Simulation summary

r2SCAN meta-GGA run on MnTe2 (space group #164) finished: total magnetic moment = 3.1 μB/formula unit
GGA-PBE run on TiSi (space group #221) finished: total magnetic moment = 0.00 μB/formula unit
r2SCAN meta-GGA run on Ca2Ag5 (space group #72) finished: total magnetic moment = 0.00 μB/formula unit
r2SCAN meta-GGA run on Hf6RuPb2 (space group P-62m) finished: total magnetic moment = 0.00 μB/formula unit
r2SCAN meta-GGA run on RbNaBaH4 (space group #107) finished: total magnetic moment = 0.00 μB/formula unit
r2SCANh run on Fe3Al2Si3O12 (space group Ia-3d) finished: total magnetic moment = 4.0 μB/formula unit
r2SCAN meta-GGA run on ZnPdScF7 (space group P21/c) finished: total magnetic moment = 0.00 μB/formula unit
r2SCAN meta-GGA run on MnGa2SO3 (space group #1) (remark: not the ground state) finished: total magnetic moment = 5.00 μB/formula unit
r2SCAN+rVV10 run on BaCdP2O7 (space group #2) finished: total magnetic moment = 0.00 μB/formula unit
r2SCAN+U run on SnNbMoO6 (space group #102) finished: total magnetic moment = 0.00 μB/formula unit
r2SCAN meta-GGA run on Co2Ni4Cu3Pt (space group #5) (remark: another spin order may be lower) finished: total magnetic moment = 6.22 μB/formula unit
GGA-PBEsol run on Hf2Te (space group #12) finished: total magnetic moment = 0.00 μB/formula unit
GGA-PBE run on HfNiGa (space group #187) finished: total magnetic moment = 0.00 μB/formula unit
GGA-PBEsol run on B2 NiMn (space group Pm-3m) finished: total magnetic moment = 4.40 μB/formula unit
r2SCAN meta-GGA run on 6H-perovskite Ba3ZnOs2O9 finished: total magnetic moment = 0.00 μB/formula unit
HSE06 hybrid DFT run on CsScO2 (space group #64) finished: total magnetic moment = 0.00 μB/formula unit
r2SCAN+rVV10 run on TlUCl6 (space group #12) finished: total magnetic moment = 0.00 μB/formula unit
HSE06 hybrid DFT run on InGa7O12 (space group #2) finished: total magnetic moment = 0.00 μB/formula unit
r2SCAN meta-GGA run on Ba2SnB2S6 (space group #147) finished: total magnetic moment = 0.00 μB/formula unit
GGA-PBEsol run on Pb2BiVO6 (space group P4/mmm) (remark: not the ground state) finished: total magnetic moment = 0.99 μB/formula unit
PBE+D3 run on double perovskite Cs2NaFeCl6 (space group #225) (remark: in its own antiferromagnetic order) finished: total magnetic moment = 0.00 μB/formula unit
r2SCAN meta-GGA run on ScZr11N16 (space group #81) finished: total magnetic moment = 0.00 μB/formula unit
r2SCAN meta-GGA run on TaMn3 (space group #225) finished: total magnetic moment = 1.19 μB/formula unit
PBEsol+U run on CsMnI3 (space group #221) finished: total magnetic moment = 0.00 μB/formula unit
r2SCAN meta-GGA run on K2MgPdF6 (space group Pmma) finished: total magnetic moment = 0.00 μB/formula unit
r2SCAN meta-GGA run on Co5Ni2P (space group #63) finished: total magnetic moment = 9.18 μB/formula unit
r2SCAN meta-GGA run on CdAl2Se4 (space group #166) finished: total magnetic moment = 0.00 μB/formula unit
r2SCAN+rVV10 run on α-TeVO4 finished: total magnetic moment = 1.00 μB/formula unit
r2SCAN+rVV10 run on La3Ge3Cl2 (space group #12) finished: total magnetic moment = 0.00 μB/formula unit
r2SCAN meta-GGA run on Hf4Zr5N10 (space group #194) finished: total magnetic moment = 0.00 μB/formula unit
GGA-PBE run on Pd5Sn3 (space group #63) finished: total magnetic moment = 0.00 μB/formula unit
r2SCAN meta-GGA run on Rb3Tl3Bi2 (space group #63) finished: total magnetic moment = 0.00 μB/formula unit